Simulation summary

| formula | symmetry | method | remark | total spin moment per formula unit [μB] |
|---|---|---|---|---|
| KAl(CN2)2 | No. 122 | r2SCAN+rVV10 | - | 0.00 |
| Zr2AlC | No. 12 | r²SCAN | - | 0.00 |
| CsPa2Br8 | No. 2 | r2SCAN+rVV10 | - | 3.00 |
| Co5PtCu | No. 107 | r²SCAN | another spin order may be lower | 9.84 |
| Na3NpS4 | No. 13 | r²SCAN | - | 0.00 |
| BaCaLaRuO6 | No. 4 | r²SCAN | - | 0.00 |
| CrMoO4 | No. 65 | r2SCAN+U | - | 4.00 |
| Mg2NbN3 | No. 15 | HSE | - | 0.00 |
| NiRh4Ir7 | No. 2 | r²SCAN | - | 2.26 |
| Co3Ag3Sn2 | R3m | r²SCAN | another spin order may be lower | 4.73 |
| Cr3As2O8 | No. 2 | r²SCAN | not the ground state | 12.00 |
| CuNi2Br6 | No. 2 | r2SCAN+U+rVV10 | - | 0.00 |
| Cs3RbCr2O5 | No. 8 | r²SCAN | another spin order may be lower | 6.00 |
| CoAl2 | Fm-3m | r²SCAN | - | 0.00 |
| SrGdF5 | No. 123 | PBEsol+SOC | another spin order may be lower | 6.95 |
| CsCaHfF7 | No. 57 | r²SCAN | - | 0.00 |
| 2H-VTe2 | P63/mmc | r2SCAN+rVV10 | - | 0.00 |
| Hf2CuAs | No. 11 | r²SCAN | - | 0.00 |
| Fe3Pt5 | No. 15 | r²SCAN | - | 11.72 |
| K2CaTaAs3 | No. 62 | r²SCAN | - | 0.00 |
| Rb4BiPu3Se8 | R-3m | r2SCAN+rVV10 | - | 15.00 |
| Zr4Co4Si7 | No. 139 | r²SCAN | - | 0.00 |
| UNi2Al3 | P6/mmm | DFT-LDA | not the ground state | 1.26 |
| Na3Ga5S6 | No. 12 | r²SCAN | - | 0.00 |